Computed values

Calculations on Si vacancy in MgBeSi2P4 [I-4] (site 2d at 0 0.5 0.75) with r2SCAN with HSE06 band edges yield an ε(2+/1+) − E_v of 0.50 eV, an E_c − ε(2+/1+) of 1.47 eV, an ε(1+/0) − E_v of 0.67 eV and an E_c − ε(1+/0) of 1.31 eV.